LuPtAl2 (space group Cmcm, no. 63) by GGA-PBE → total magnetic moment per atom 0.00 Bohr magnetons per atom
AgCuBr4 (space group P-1, no. 2) by r2SCAN+rVV10 → mass per unit volume 5.27 g cm⁻³, ΔE vs. competing phases 28 meV per atom, cohesive energy 2.54 eV atom⁻¹